compound, symmetry, system, functional, remark, result
rhombohedral Cd2PaVO6, No. 146, -, r²SCAN, -, valence band effective density of states Nv at 300 K 2.6e+20 cm^-3; valence-band separation Ev1 − Ev2 within the VBM spin channel 0.14 eV; energy distance to the opposite-spin VBM 2.48 eV
La5SbTe4, I4/mmm, -, r²SCAN+rVV10, -, DOS at EF 0.62 per eV per atom
Ba5Ta4O15, P-3m1, "O migration by the vacancy mechanism, charge: -2, path: the easiest", HSE06 on a learned potential's paths, -, migration barrier 1.36 eV
orthorhombic Ca5GeBi2, No. 62, -, r²SCAN+rVV10, -, energy spacing of the two uppermost valence bands 0.10 eV
triclinic Sr4ZrN4, No. 2, T/K = 300, r²SCAN, -, median mean free path of heat-carrying phonons 34 nm; median group velocity of heat-carrying phonons 2.7 km/s; median lifetime of heat-carrying phonons 11 ps
Ru3Pt2, C2/m, 99Ru Mössbauer spectrum, r²SCAN, -, average isomer shift relative to Ru metal -0.18 mm/s
triclinic C20H16Br2CuN8O8, No. 2, -, r²SCAN+rVV10 shifted to the HSE06 gap, -, principal refractive index at 589 nm (40° from b) 1.53; refractive index at 589 nm for light polarized at 28° to a 1.88; principal index of refraction at λ = 589 nm with vibration direction 22° from c 2.08
olivine FePO4, No. 62, T/K = 600, r²SCAN+U, -, lattice thermal conductivity κL in the a direction 4.0 W/mK; lattice thermal conductivity along [010] 3.9 W/mK; κph ∥ c 4.4 W/mK
triclinic IrTe2, No. 2, -, r²SCAN+rVV10, -, area-normalized exfoliation energy 42.9 meV/Å²; E_exfoliation 190 meV per atom; monolayer DOS at EF 0.47 per eV per atom; Φ_monolayer 5.08 eV; geometric thickness of one layer (without vdW radii) 3.23 Å
rhombohedral ordered Mg0.5Cd1.5Pd3Si, No. 160, -, r²SCAN, -, calculated density 8.959 g/cm^3; ⟨dNN⟩ 2.566 Å; a 5.492 Å; unit cell dimension c 22.48 Å; average bond length from Mg to its 16 closest atoms 3.080 Å; average bond length from Cd to its 16 closest atoms 3.085 Å
hexagonal Hf2Ni12P7, No. 174, -, r²SCAN, -, DOS at EF 0.33 per eV per atom
tetragonal FeIr3 (101) surface, No. 139, Fe termination above Ir, r²SCAN, -, work function 4.20 eV
"crystalline Ta3Hf/a-ZrO2, interfacial oxygen 2 nm⁻²", -, -, r²SCAN with HSE06 band edges, a learned potential made the glass; doubtful, p-type Schottky barrier 4.199 eV
DyPt2Si, Pnma, -, r²SCAN, -, unscreened plasma energy of the conduction electrons 2.85 eV; lowest bare plasma energy over all polarisations 2.34 eV; lowest plasmon excitation energy 18.34 eV; solar absorptance at zero transmittance 49 %; luminous transmittance of a 10 nm thick film 23 %; width of the hyperbolic frequency range 0.00 eV
orthorhombic In4SOTe4, No. 44, -, HSE, -, calculated bandgap 1.26 eV
tetragonal CuAlSi2As4, No. 82, temperature: 300, "Boltzmann equation in PET-MAD, on a structure that the potential relaxed and DFT didn't", -, "average phonon thermal conductivity at 300 K from Boltzmann transport with an ML potential 23.24 W/mK; largest principal value of the lattice thermal conductivity tensor at 300 K (machine learning interatomic potential, phonon BTE) 24.10 W/mK; lattice thermal conductivity along the least conductive direction at 300 K (BTE, machine-learned potential) 21.52 W/mK; ratio of κL along the most conductive direction to that along the least conductive at 300 K (Boltzmann transport, ML interatomic potential) 1.12; Tr(κL)/3 of the isotope-pure crystal at 300 K from the phonon Boltzmann equation with an ML interatomic potential 23.51 W/mK; average phonon broadening relative to mode frequency at 300 K from the BTE with a machine-learning force field 0.61 %"